Computed values

Formula, Symmetry, Theory, Remark, Optical absorption edge at 1 μm⁻¹ (direct transitions only) [eV], Calculated energy difference ΔE (absorption onset minus band gap) [eV], Optical absorption edge at 10 μm⁻¹ (direct transitions only) [eV], α_direct at λ = 589 nm [per μm], Ideal PCE at 0.5 μm absorber thickness (direct transitions only) [%]
C₆H₈Cl₃NO, P2₁/c, r²SCAN+rVV10 shifted to the HSE06 gap, -, 4.84, 0.23, 4.95, 0.00, 0.0
As₂BaMnO₈, C2/m, r²SCAN+U shifted to the HSE06 gap, -, 4.05, 0.48, 4.16, 0.00, 0.3
C14H14O4, P21, r²SCAN+rVV10 shifted to the HSE06 gap, -, 5.15, 0.17, 5.93, 0.00, 0.0
Al(NO₃)(SeO₄)·7H₂O, P1̄, r²SCAN+rVV10 shifted to the HSE06 gap, -, 6.74, 0.83, 6.79, 0.00, 0.0
GdLiOS, P4/nmm, r²SCAN shifted to the HSE06 gap, -, 4.42, 0.38, 4.82, 0.00, 0.0
AgMoNaO₄, Pnma, r²SCAN shifted to the HSE06 gap, -, 4.49, 0.57, 4.63, 0.00, 0.0
C₁₈H₁₆ClNO, P2₁, r²SCAN+rVV10 shifted to the HSE06 gap, -, 4.33, 0.16, 4.42, 0.00, 0.0
K₃S₆ScTb₂, C2/m, r²SCAN+rVV10 shifted to the HSE06 gap, 4f levels left out, 3.80, 0.76, 3.89, 0.00, 0.3